Calculated properties

According to DFT-PBEsol, Nb2Ru7Co3 (Pm) has a mass per unit volume of 11.23 g/cm3, a mean nearest-neighbour distance of 2.570 angstrom, a cell length a of 4.619 angstrom, a lattice constant b of 2.695 angstrom, a unit-cell parameter c of 12.71 angstrom and a conventional unit-cell parameter β of 90.11 degrees. According to r²SCAN+U+rVV10, Tl4CrI6 (Cccm) has an elastic modulus c11 of 33.0 GPa, an elastic modulus c12 of 8.3 GPa, an elastic modulus c13 of 13.2 GPa, an elastic modulus c22 of 30.6 GPa, an elastic modulus c23 of 13.0 GPa and an elastic modulus c33 of 30.5 GPa. At the DD-RSH-CAM level, sellaite (MgF2) shows a calculated minimum direct band gap of 14.30 eV. Measurements on it find a band gap of 12.0 eV. According to r²SCAN+U, ScV2O4 (I4_1/amd) has a density of states at the Fermi energy of 0.14 per eV per atom. At the DFT-r2SCAN level, a (10-11) slab of CoZr2N2Se2 (R-3m) shows a surface energy γ of 0.87 J/m^2. At the DFT-r2SCAN level, Sc2Ni2Sn (Immm) shows a lowest optical-branch frequency at the BZ center (negative for an imaginary mode) of 92.66 1/cm. According to HSE06 with spin–orbit coupling, MgS/Zn0.6875Cd0.3125S on GaAs(001) has a conduction band offset Ec(Zn0.6875Cd0.3125S) − Ec(MgS) of -0.792 eV, a valence band offset Ev(MgS) − Ev(Zn0.6875Cd0.3125S) of -1.075 eV, a calculated energy gap of MgS of 4.534 eV and a calculated energy gap of Zn0.6875Cd0.3125S of 2.668 eV. According to r²SCAN+rVV10, a-Ta18.6La14O67.4 (remark: a learned potential made the glass; this method failed its lab check; its conductivities tend to be low) has a κAF(100 K) of 0.368 W m-1 K-1, a κAF(150 K) of 0.481 W m-1 K-1, a κAF(200 K) of 0.563 W m-1 K-1, a κAF(250 K) of 0.622 W m-1 K-1, a κAF(400 K) of 0.719 W m-1 K-1 and a κAF(500 K) of 0.750 W m-1 K-1.